Computed values

compound; space group; functional; result
Co₄Cr₅O₁₉; P1̄, no. 2; r2SCAN+U+rVV10; "unit cell volume 1086 Å³; number of formula units Z 2"
Zn3In2S6; P3m1; LDA; unit cell volume (Z = 1) 223.5 Å³
rock-salt TiN; Fm-3m; LAK; "unit cell volume 78.05 Å³; number of formula units Z 4; volume per atom 9.757 Å³"
Zr3GeO; Cmcm; r2SCAN; unit cell volume (20 atoms) 335.8 Å³